monoclinic Ca₂Si₃O₈ [C2/m, No. 12] / r2SCAN / ΔHf: -3.06 eV atom⁻¹
tetragonal BiOI [P4/nmm] / RPBE (remark: it relaxed far from the starting structure) / ΔHf: -0.85 eV atom⁻¹